DFT results

We ran r²SCAN+rVV10 on NbAuCs2S4 (Fddd, no. 70) and found that its enthalpy of formation is -1.2 eV per atom. We ran r²SCAN+U on KMn3Fe2O11H3 (P63/m, no. 176) and found that its enthalpy of formation is -1.7 eV per atom. We ran DFT (r2SCAN) on Au3YF12 (R-3c, no. 167) and found that its enthalpy of formation is -2.0 eV per atom. When perovskite CoDyO3 is calculated with r²SCAN+U, the enthalpy of formation is -2.6 eV per atom. When Ir2Y6Te3Se (C2/m, no. 12) is calculated with r²SCAN+rVV10, the enthalpy of formation is -1.4 eV per atom. We ran r²SCAN+rVV10 on InHgIBr4 (C2/m, no. 12) and found that its enthalpy of formation is -0.7 eV per atom. We ran PET-OMAD-S (machine-learned potential) on In3RuY3Ge2 (P-62m, no. 189) and found that its enthalpy of formation is -0.7 eV per atom. We ran DFT (PBEsol) on NaCsGeF6 (P312, no. 149) and found that its enthalpy of formation is -2.8 eV per atom. When C12H18Cl4N2OZn (P-1) is calculated with r²SCAN+rVV10, the enthalpy of formation is -0.4 eV per atom. When Al8Ga4PtCoLa2 (I4/mmm, no. 139) is calculated with r²SCAN+rVV10, the enthalpy of formation is -0.7 eV per atom. When orthorhombic TiLaO3 (Pnma, no. 62) is calculated with r²SCANh, the enthalpy of formation is -3.6 eV per atom. We ran DFT (r2SCAN) on AlZn3Sr3 (Cmcm, no. 63) and found that its enthalpy of formation is -0.2 eV per atom. We ran DFT (r2SCAN) on Al4Ag3Sr2Si (P-4m2, no. 115) and found that its enthalpy of formation is -0.3 eV per atom. We ran DFT (r2SCAN) on LaCa6Sr2 (P-6m2, no. 187) and found that its enthalpy of formation is 0.1 eV per atom. We ran r²SCAN+U on AlMnFrF6 (Imma, no. 74) and found that its enthalpy of formation is -3.4 eV per atom. We ran r²SCAN+rVV10 on AlYS3 (Ama2, no. 40) and found that its enthalpy of formation is -1.8 eV per atom. When Rh2AuTi3 (P4/mmm, no. 123) is calculated with DFT (LDA) (remark: doubtful: it includes the strain energy of another functional's geometry), the enthalpy of formation is -0.6 eV per atom. When Ta2Hf (P-6m2, no. 187) is calculated with DFT (PBEsol), the enthalpy of formation is 0.2 eV per atom. We ran DFT (r2SCAN) on Ca5Si2N6 (C2/m) and found that its enthalpy of formation is -1.3 eV per atom. When Ga2La4Si3Ge3 (C2, no. 5) is calculated with hybrid DFT (HSE06), the enthalpy of formation is -0.8 eV per atom. We ran r²SCAN+U on MgCuP2O7 (P21/c, no. 14) and found that its enthalpy of formation is -2.4 eV per atom. We ran r²SCAN+U on HfMnO3 (R-3, no. 148) and found that its enthalpy of formation is -3.1 eV per atom. When RhLa4PSe2 (P2/m, no. 10) is calculated with r²SCAN+rVV10, the enthalpy of formation is -1.8 eV per atom. We ran DFT (r2SCAN) on Ni2BaSi (Pmmn, no. 59) and found that its enthalpy of formation is -0.5 eV per atom.